crystal & symmetry & case & functional & result \\
\hline
CeVO3 & #62 & - & PBEsol+DMFT at 600 K with no 4f levels on trivalent Ce & spectral weight on magnetic ions normalised to the total at the poorer edge of the DMFT energy gap, assigned 0 if there is no gap or a broad band sets it 83 % \\
Cr2Rh3 & #139 & - & PBEsol+DMFT at 600 K with a fixed double counting & spectral weight on magnetic ions normalised to the total at the poorer edge of the DMFT energy gap, assigned 0 if there is no gap or a broad band sets it 0.00 % \\
Mn2ZnC & #129 & - & PBEsol+DMFT at 600 K with a fixed double counting & spectral weight on magnetic ions normalised to the total at the poorer edge of the DMFT energy gap, assigned 0 if there is no gap or a broad band sets it 0.00 % \\
Nb12MnIr3 & #202 & double counting: fixed, bands: r2scan, kelvin: 600 & r2SCAN+DMFT at 600 K with a fixed double counting & spectral weight on magnetic ions normalised to the total at the poorer edge of the DMFT energy gap, assigned 0 if there is no gap or a broad band sets it 0.00 % \\
ThCo2Ni3 & Cmmm & - & PBEsol+DMFT at 600 K with a fixed double counting & spectral weight on magnetic ions normalised to the total at the poorer edge of the DMFT energy gap, assigned 0 if there is no gap or a broad band sets it 0.00 %; site-averaged persistent magnetic moment μ_Co in DMFT 0.64 μB \\
Mn4FeSiB2 & #140 & double counting: fixed, kelvin: 600 & r2SCAN+DMFT at 600 K with a fixed double counting & spectral weight on magnetic ions normalised to the total at the poorer edge of the DMFT energy gap, assigned 0 if there is no gap or a broad band sets it 0.00 % \\
NbCrMnGaC2 & #187 & double counting: fixed, bands: r2scan, kelvin: 600 & r2SCAN+DMFT at 600 K with a fixed double counting & spectral weight on magnetic ions normalised to the total at the poorer edge of the DMFT energy gap, assigned 0 if there is no gap or a broad band sets it 0.00 % \\
V3Se4 & #12 & - & PBEsol+DMFT at 600 K with a fixed double counting & spectral weight on magnetic ions normalised to the total at the poorer edge of the DMFT energy gap, assigned 0 if there is no gap or a broad band sets it 0.00 % \\
Co3Ru4Al & #229 & double counting: fixed, bands: pbesol, kelvin: 600 & PBEsol+DMFT at 600 K with a fixed double counting & spectral weight on magnetic ions normalised to the total at the poorer edge of the DMFT energy gap, assigned 0 if there is no gap or a broad band sets it 0.00 % \\
CaTi2O4 & #63 & - & PBEsol+DMFT at 600 K with a fixed double counting & spectral weight on magnetic ions normalised to the total at the poorer edge of the DMFT energy gap, assigned 0 if there is no gap or a broad band sets it 0.00 % \\
Cr5Mn4FeH10 & #83 & double counting: fixed, bands: r2scan, kelvin: 600 & r2SCAN+DMFT at 600 K with a fixed double counting & spectral weight on magnetic ions normalised to the total at the poorer edge of the DMFT energy gap, assigned 0 if there is no gap or a broad band sets it 0.00 % \\
Hf2Mo2C3 & #12 & - & PBEsol+DMFT at 600 K with a fixed double counting & spectral weight on magnetic ions normalised to the total at the poorer edge of the DMFT energy gap, assigned 0 if there is no gap or a broad band sets it 0.00 % \\